## FePt$_{2}$Cu intermetallic (space group P4/mmm)
r²SCAN results
total spin moment per formula unit: 3.82 μB

## LuFe2O4 (space group C2/m)
PBE results
total spin moment per formula unit: 0.00 μB

## Zr$_{5}$Co$_{3}$ intermetallic (space group P6$_{3}$/mcm)
r²SCAN results
total spin moment per formula unit: 0.00 μB

## CrCo$_{4}$Ga$_{3}$ intermetallic (space group P4/mmm)
optB88-vdW results
remark: other calculations of this phase find no net moment
total spin moment per formula unit: 3.46 μB

## FeNi3 (space group Pmmm)
SCAN results
total spin moment per formula unit: 4.98 μB

## LuPt2Cu3 (space group R3m)
r2SCAN+rVV10 results
total spin moment per formula unit: 0.00 μB

## AgZn2GaTe4 (space group Pmn21)
r²SCAN results
total spin moment per formula unit: 0.00 μB

## zircon-type PrCrO$_{4}$
SOGGA results
remark: other calculations of this phase find no net moment
total spin moment per formula unit: 3.0 μB

## lead thorium oxide Pb$_{2}$ThO$_{4}$ (space group P4/nmm)
r2SCAN+rVV10 results
total spin moment per formula unit: 0.00 μB

## CuBS2 (space group R3m)
r²SCAN results
total spin moment per formula unit: 0.00 μB

## karelianite (V$_{2}$O$_{3}$)
AM05 results
remark: other calculations of this phase find no net moment
total spin moment per formula unit: 2.20 μB

## Cd(OH)$_{2}$·4H$_{2}$O (space group C2)
r2SCAN+rVV10 results
total spin moment per formula unit: 0.00 μB